Calculated properties

Ta3Fe2Au in P4/mmm, #123 | PBEsol | K0 235 GPa